{"formula": "Bi12RuO20", "sg": "I23", "xc": "r²SCAN shifted to the HSE06 gap", "refractive index at long wavelengths": 2.41, "electronic permittivity": 5.79, "refractive index at 589 nm": 2.80, "onset of direct absorption at 1 per μm [eV]": 2.11, "theoretical onset above band gap [eV]": 0.03, "onset of direct absorption at 10 per μm [eV]": 2.30}
{"formula": "CsSmMgTe3", "sg": "Cmcm", "xc": "r²SCAN+rVV10 shifted to the HSE06 gap", "refractive index at long wavelengths": 2.42, "electronic permittivity": 5.87, "refractive index at 589 nm": 2.69, "birefringence at long wavelengths": 0.137, "birefringence at 589 nm": 0.289, "onset of direct absorption at 1 per μm [eV]": 2.43}
{"formula": "Ca2Nb2O7", "sg": "Cmc21", "experimental value": "Ca2Nb2O7 (phase not stated): refractive index 1.97 (single crystal, least principal value)", "xc": "r²SCAN shifted to the HSE06 gap", "refractive index at long wavelengths": 2.06, "electronic permittivity": 4.26, "refractive index at 589 nm": 2.12, "birefringence at long wavelengths": 0.028, "birefringence at 589 nm": 0.027, "Abbe number": 29}
{"formula": "CePtH5", "sg": "Imm2", "xc": "r²SCAN shifted to the HSE06 gap", "refractive index at long wavelengths": 3.48, "electronic permittivity": 12.1, "refractive index at 589 nm": 2.61, "birefringence at long wavelengths": 1.198, "birefringence at 589 nm": 0.614, "onset of direct absorption at 1 per μm [eV]": 0.67}
{"formula": "CuFeI4", "sg": "I-4", "xc": "r²SCAN+U+rVV10 shifted to the HSE06 gap", "refractive index at long wavelengths": 2.46, "electronic permittivity": 6.07, "refractive index at 589 nm": 3.52, "birefringence at long wavelengths": 0.108, "birefringence at 589 nm": 1.385, "onset of direct absorption at 1 per μm [eV]": 1.87}
{"formula": "SrMgNiH4", "sg": "P213", "xc": "r²SCAN shifted to the HSE06 gap", "refractive index at long wavelengths": 2.39, "electronic permittivity": 5.73, "refractive index at 589 nm": 2.64, "Abbe number": 6.0, "onset of direct absorption at 1 per μm [eV]": 2.93, "theoretical onset above band gap [eV]": 0.13}
{"formula": "NaPbScCl6", "sg": "P-31c", "xc": "r²SCAN shifted to the HSE06 gap+SOC", "refractive index at long wavelengths": 1.86, "electronic permittivity": 3.46, "refractive index at 589 nm": 1.91, "birefringence at long wavelengths": 0.074, "birefringence at 589 nm": 0.085, "Abbe number": 24}
{"formula": "SrRu(BO3)2", "sg": "R-3", "xc": "r²SCAN shifted to the HSE06 gap", "refractive index at long wavelengths": 1.99, "electronic permittivity": 3.96, "refractive index at 589 nm": 2.17, "birefringence at long wavelengths": 0.228, "birefringence at 589 nm": 0.392, "onset of direct absorption at 1 per μm [eV]": 2.17}
{"formula": "SmPO4", "sg": "P21/c", "xc": "r²SCAN shifted to the HSE06 gap", "refractive index at long wavelengths": 1.78, "electronic permittivity": 3.17, "refractive index at 589 nm": 1.80, "birefringence at long wavelengths": 0.050, "birefringence at 589 nm": 0.053, "Abbe number": 68}
{"formula": "CsCuAl2Br8", "sg": "P-3", "xc": "r²SCAN+rVV10 shifted to the HSE06 gap", "refractive index at long wavelengths": 1.82, "electronic permittivity": 3.31, "refractive index at 589 nm": 1.85, "birefringence at long wavelengths": 0.009, "birefringence at 589 nm": 0.010, "Abbe number": 36}
{"formula": "C18H9N5", "sg": "P-1", "xc": "r²SCAN+rVV10 shifted to the HSE06 gap", "refractive index at long wavelengths": 2.12, "electronic permittivity": 4.48, "refractive index at 589 nm": 2.78, "birefringence at long wavelengths": 0.949, "birefringence at 589 nm": 2.249, "onset of direct absorption at 1 per μm [eV]": 2.30}
{"formula": "C12H12N6O8", "sg": "P21/c", "xc": "r²SCAN+rVV10 shifted to the HSE06 gap", "refractive index at long wavelengths": 1.78, "electronic permittivity": 3.18, "refractive index at 589 nm": 1.85, "birefringence at long wavelengths": 0.394, "birefringence at 589 nm": 0.477, "Abbe number": 13}